Cs2RbYCl6 (Fm-3m) was studied in an estimate of Ce³⁺'s light (r2SCAN+U ΔSCF and a learned potential's force constants, scaled to measurement), where its estimated photon energy of 5d → 4f emission from trivalent cerium equals 3.54 eV.

Al₂O₃ (C2/m, monoclinic) (600 K) was studied in r²SCAN, where its heat-carrier mean free path (median) equals 12 nm, its thermal-conductivity-weighted median phonon group velocity equals 4.8 km/s and its median τ of heat-carrying phonons equals 2.5 ps.